Crystal & Symmetry & Method & c$_v$ at 298 K [kJ/(kg K)] \\
\hline
KPrPdO$_3$ & C2/m & DFT (r2SCAN) & 0.381 \\
Ba$_2$Cu$_2$NiF$_{12}$ & P-1 & r²SCAN+U & 0.527 \\
BaYSe$_2$F & P4/mmm & r²SCAN+rVV10 & 0.293 \\
CuMgO2 & I41/amd & DFT (r2SCAN) & 0.647 \\